Calculated properties

MgHfO3 [R3c, no. 161] was studied in harmonic phonons in HSE06 (as a correction to r2SCAN's), where its root-mean-square displacement of O along one axis at 298 K by HSE06 equals 0.071 Å and its mean frequency of O's phonons by HSE06 equals 450 cm⁻¹.